Computed values

Ba3CdSn2O8 [Pm] was studied in vdW-DF3-opt2, where its unit cell volume equals 225.7 Å³, its number of formula units Z equals 1 and its volume per atom equals 16.12 Å³.
dehydrated dioptase (CuSiO3) was studied in r2SCAN+U+rVV10, where its unit cell volume (hexagonal axes) equals 1394 Å³ and its number of atoms in the cell equals 90.
Within DFT (PBEsol), Y2S2Se [Immm] is found to have a unit-cell volume of 266.9 Å³ and a number of atoms in the cell of 10.
Within DFT (PBEsol), Li2Ge5 [P4/mbm] is found to have a conventional cell volume of 230.4 Å³ and a number of atoms in the cell of 14.
Within DFT (PBE), Al3GaO6 [R3] is found to have a conventional cell volume (hexagonal axes) of 271.5 Å³, a number of formula units Z of 3 and a volume per atom of 9.049 Å³.
Within rVV10, Zr2TiSnTe8 [P2/m] is found to have a unit cell volume of 380.8 Å³, a number of formula units Z of 1 and a volume per atom of 31.73 Å³.
Within DFT (r2SCAN), ScRu2B3 [Cmcm] is found to have a unit cell volume of 252.7 Å³ and a number of formula units Z of 4.
ZrWS4 [P-6m2] was studied in GFN1-xTB (tight binding) (remark: doubtful: it relaxed to a cell whose proportions differ from the given one's by over 8%), where its unit-cell volume equals 114.2 Å³ and its number of atoms in the cell equals 6.
Within DFT (r2SCAN), BaSc2O [Pm] is found to have a unit cell volume of 564.4 Å³ and a number of formula units Z of 5.
Within hybrid DFT (HSE06), Pd3Au3Ag3InSn5 [R3] is found to have a cell volume V (hexagonal axes) of 925.5 Å³, a number of atoms in the cell of 45 and a volume per atom of 20.57 Å³.
Within DFT (r2SCAN), Ta3Nb3W2 [Pmmm] is found to have a cell volume of 139.2 Å³ and a number of formula units Z of 1.
Within DFT-LDA, WSi3C4 [Amm2] is found to have a unit cell volume (16 atoms) of 175.5 Å³.